First-principles data

NiGe2F6 [Pa-3] was studied in harmonic phonons (r2SCAN+U, with PBEsol+U's Born charges), where its ratio of upper to lower edge of the lowest phonon band gap (r2SCAN+U, 1 if no gap) equals 1.05, its zero-point energy (r2SCAN+U) equals 47.3 meV per atom, its vibrational entropy at 298 K (r2SCAN+U) equals 250.2 J/(mol K) and its vibrational heat capacity Cv at 298 K from r2SCAN+U harmonic phonons equals 192.6 J/(mol K).

Within r2SCAN+U, harmonic, ScPO4 [Pnma] is found to have a ratio of upper to lower edge of the lowest phonon band gap (r2SCAN+U, 1 if no gap) of 1.07, a zero-point energy (r2SCAN+U) of 92.5 meV per atom and a vibrational entropy at 298 K (r2SCAN+U) of 91.2 J/(mol K).

cubic magnesium cobalt chromium oxide (MgCoCr₄O₈) [F4̄3m] was studied in harmonic phonons (r2SCAN+U, with PBEsol+U's Born charges), where its ratio of upper to lower edge of the lowest phonon band gap (r2SCAN+U, 1 if no gap) equals 1.07, its zero-point energy (r2SCAN+U) equals 76.9 meV per atom, its vibrational entropy at 298 K (r2SCAN+U) equals 200 J/(mol K) and its vibrational heat capacity Cv at 298 K from r2SCAN+U harmonic phonons equals 249 J/(mol K).

Within harmonic phonons (r2SCAN+U, with PBEsol+U's Born charges), tetragonal copper cobalt oxide (CuCo₃O₄) [I4/mcm] is found to have a ratio of upper to lower edge of the lowest phonon band gap (r2SCAN+U, 1 if no gap) of 1, a zero-point energy (r2SCAN+U) of 54.8 meV per atom, a vibrational entropy at 298 K (r2SCAN+U) of 169.6 J/(mol K), a vibrational heat capacity Cv at 298 K from r2SCAN+U harmonic phonons of 165.6 J/(mol K) and a harmonic volumetric heat capacity at 298 K (r2SCAN+U) of 3.56 MJ/(m³·K).

Within r2SCAN+U, harmonic, monoclinic lithium vanadium oxide (LiVO₃) [P2₁/c] is found to have a ratio of upper to lower edge of the lowest phonon band gap (r2SCAN+U, 1 if no gap) of 1.05, a zero-point energy (r2SCAN+U) of 74.2 meV per atom and a vibrational entropy at 298 K (r2SCAN+U) of 97.5 J/(mol K).

monoclinic titanium vanadium oxide (Ti₂VO₄) [C2/m] was studied in harmonic phonons (r2SCAN+U, with PBEsol+U's Born charges), where its ratio of upper to lower edge of the lowest phonon band gap (r2SCAN+U, 1 if no gap) equals 1, its zero-point energy (r2SCAN+U) equals 68.3 meV per atom, its vibrational entropy at 298 K (r2SCAN+U) equals 114.8 J/(mol K) and its vibrational heat capacity Cv at 298 K from r2SCAN+U harmonic phonons equals 133.0 J/(mol K).

cubic Ba₂NiTeO₆ [Fm3̄m] was studied in harmonic phonons (r2SCAN+U, with PBEsol+U's Born charges), where its ratio of upper to lower edge of the lowest phonon band gap (r2SCAN+U, 1 if no gap) equals 1.13, its zero-point energy (r2SCAN+U) equals 56.7 meV per atom, its vibrational entropy at 298 K (r2SCAN+U) equals 228 J/(mol K) and its vibrational heat capacity Cv at 298 K from r2SCAN+U harmonic phonons equals 203 J/(mol K).

monoclinic ZnNiSi₂O₆ [C2/c] was studied in harmonic phonons (r2SCAN+U, with PBEsol+U's Born charges), where its ratio of upper to lower edge of the lowest phonon band gap (r2SCAN+U, 1 if no gap) equals 1.04, its zero-point energy (r2SCAN+U) equals 87.5 meV per atom, its vibrational entropy at 298 K (r2SCAN+U) equals 158 J/(mol K) and its vibrational heat capacity Cv at 298 K from r2SCAN+U harmonic phonons equals 166 J/(mol K).

monoclinic sodium copper oxide (Na₄CuO₃) [Cc] was studied in harmonic phonons (r2SCAN+U, with PBEsol+U's Born charges), where its ratio of upper to lower edge of the lowest phonon band gap (r2SCAN+U, 1 if no gap) equals 1.15, its zero-point energy (r2SCAN+U) equals 48.0 meV per atom, its vibrational entropy at 298 K (r2SCAN+U) equals 205.6 J/(mol K) and its vibrational heat capacity Cv at 298 K from r2SCAN+U harmonic phonons equals 172.0 J/(mol K).

Within r2SCAN+U, harmonic, rutile CrO₂ is found to have a ratio of upper to lower edge of the lowest phonon band gap (r2SCAN+U, 1 if no gap) of 1, a zero-point energy (r2SCAN+U) of 78.2 meV per atom and a vibrational entropy at 298 K (r2SCAN+U) of 40.5 J/(mol K). Measurements on it find a standard entropy of 51 J/(mol K) (298 K).

Within r2SCAN+U, harmonic, ErCuO2 [P63/mmc] is found to have a ratio of upper to lower edge of the lowest phonon band gap (r2SCAN+U, 1 if no gap) of 1.12, a zero-point energy (r2SCAN+U) of 55.1 meV per atom and a vibrational entropy at 298 K (r2SCAN+U) of 103.2 J/(mol K).

Within harmonic phonons (r2SCAN+U, with PBEsol+U's Born charges), Sr2CrO3Cl [P4/nmm] is found to have a ratio of upper to lower edge of the lowest phonon band gap (r2SCAN+U, 1 if no gap) of 1.07, a zero-point energy (r2SCAN+U) of 51.1 meV per atom, a vibrational entropy at 298 K (r2SCAN+U) of 172.2 J/(mol K) and a vibrational heat capacity Cv at 298 K from r2SCAN+U harmonic phonons of 147.0 J/(mol K).